According to G0W0@r2SCAN (with r2SCAN's spin-orbit coupling added), TiAuIn intermetallic [F4̄3m, #216] has a calculated least direct gap by G0W0 with spin-orbit coupling of 0.95 eV and a calculated excess of the least direct gap over the band gap by G0W0 with spin-orbit coupling of 0.57 eV.

According to G0W0@r2SCAN (with r2SCAN's spin-orbit coupling added), ScGa2RhO6 [P-1] has a calculated least direct gap by G0W0 with spin-orbit coupling of 3.15 eV and a calculated excess of the least direct gap over the band gap by G0W0 with spin-orbit coupling of 0.00 eV.

At the G0W0@r2SCAN (with r2SCAN's spin-orbit coupling added) level, olivine-type Mg₂SiSe₄ shows a calculated least direct gap by G0W0 with spin-orbit coupling of 3.84 eV and a calculated excess of the least direct gap over the band gap by G0W0 with spin-orbit coupling of 0.00 eV.

According to G0W0@r2SCAN (with r2SCAN's spin-orbit coupling added), barium perrhenate [P31m, #157] has a calculated least direct gap by G0W0 with spin-orbit coupling of 7.01 eV and a calculated excess of the least direct gap over the band gap by G0W0 with spin-orbit coupling of 0.00 eV.

According to G0W0@r2SCAN (with r2SCAN's spin-orbit coupling added), NiAs-type magnesium selenide has a calculated least direct gap by G0W0 with spin-orbit coupling of 4.02 eV and a calculated excess of the least direct gap over the band gap by G0W0 with spin-orbit coupling of 0.02 eV.

At the G0W0@r2SCAN (with r2SCAN's spin-orbit coupling added) level, ordered Cd₀.₅Zn₀.₅Te [P4̄m2, #115] shows a calculated least direct gap by G0W0 with spin-orbit coupling of 1.80 eV and a calculated excess of the least direct gap over the band gap by G0W0 with spin-orbit coupling of 0.00 eV.

According to G0W0@r2SCAN (with r2SCAN's spin-orbit coupling added), CsSc₃Te₅ (cesium scandium telluride) [P2₁/m, #11] has a calculated least direct gap by G0W0 with spin-orbit coupling of 1.20 eV and a calculated excess of the least direct gap over the band gap by G0W0 with spin-orbit coupling of 0.00 eV.

At the G0W0@r2SCAN (with r2SCAN's spin-orbit coupling added) level, Hf3SiO8 [P-43m] shows a calculated least direct gap by G0W0 with spin-orbit coupling of 6.61 eV and a calculated excess of the least direct gap over the band gap by G0W0 with spin-orbit coupling of 0.04 eV.